{"compound": "Sn2Si3Ge5", "space_group": "R3m", "method": "DFT-HSE06", "volume of the unit cell (hexagonal axes) [Å³]": 725.4, "number of atoms in the cell": 30}
{"compound": "Zr4Ag4AlGa3", "space_group": "Imm2", "method": "SevenNet-l3i5 (machine-learned potential)", "volume of the unit cell (24 atoms) [Å³]": 448.1}
{"compound": "Hf4VSSe9", "space_group": "P3m1", "method": "r2SCAN+D3(BJ)-ATM", "volume of the unit cell (15 atoms) [Å³]": 363.0, "volume per atom [Å³]": 24.20}
{"compound": "MgV2O6", "space_group": "C2/c", "method": "DFT-r2SCAN", "volume of the unit cell (36 atoms) [Å³]": 485.6}
{"compound": "SrRuO4", "space_group": "P2_1/c", "method": "DFT-r2SCAN", "volume of the unit cell (24 atoms) [Å³]": 339.4}
{"compound": "C15H17NO3", "space_group": "P2_1", "method": "r2SCAN+rVV10", "volume of the unit cell (Z = 2) [Å³]": 608.4}
{"compound": "CaZrPt6", "space_group": "P4/mmm", "method": "PET-OMat-S (machine-learned potential)", "volume of the unit cell (Z = 1) [Å³]": 135.1}
{"compound": "YWN2", "space_group": "C2/m", "method": "DFT-r2SCAN", "volume of the unit cell [Å³]": 188.8, "number of formula units Z": 4}